First-principles data

LDA predicts that In4AlAs2NSb2 (Cm) (remark: doubtful: it includes the strain energy of another functional's geometry) has an E_mix (ref. In4AlAs3Sb2 and In4AlN3Sb2, both Cm) of 73.93 meV/atom.